First-principles data

r²SCAN+rVV10 run on AcH2At [P-3m1, no. 164] finished: occupation n_6p per At atom = 5.1, band center ε_6p − E_VBM of occupied At states = -1.25 eV